Calculated properties

## Ir₂LaAs₂ in P4/nmm
r²SCAN results
C11: 235 GPa
C12: 118 GPa
C13: 130 GPa
C33: 250 GPa
C44: 75.1 GPa
C66: 70.8 GPa

## single-layer MoTe₂ contacted by VS₂
r2SCAN+rVV10 results
unrelaxed work of separation W_sep: 0.343 J/m^2
interface distance d: 3.436 Å
work function Φ of the contact: 5.680 eV
vacuum-level shift ΔE_vac upon sheet adsorption: -0.659 eV

## BiIn₂Al₂AsSb₂ in Fmm2
TPSS results
theoretical electronic band gap: 0.2 eV

## Pt₂EuAs₂ in P4/nmm
r²SCAN results
Eu 5d contribution to N(EF) in states per eV per Eu atom: 0.42
Eu 4f contribution to N(EF) in states per eV per Eu atom: 1.08
Pt 5d contribution to N(EF) in states per eV per Pt atom: 0.44
As 4s contribution to N(EF) in states per eV per As atom: 0.080
As 4p contribution to N(EF) in states per eV per As atom: 0.44

## AuZnSb in P6₃mc
MACE-MPA-0 (machine-learned potential) results
remark: without LO-TO splitting
maximum zone-center phonon frequency (no LO-TO splitting): 125 1/cm

## ScGa2AlN4 in I-4
SCAN results
theoretical electronic band gap: 3.4 eV

## sulvanite-type VCu₃Te₄, temperature: 900, bands: hse06, carriers: electrons, doping: 19
strained cells' stresses (r2SCAN) results
longitudinal modulus CL as entered in AMSET: 61 GPa

## Ca₂NF in Fd3̄m, C substituting for N, defect formation energy minimized over growth conditions
r2SCAN with HSE06 band edges results
remark: further charges may be stable
E_f(q = 0, EF = E_VBM): 2.03 eV
E_f(q = -1, EF = E_VBM): 4.12 eV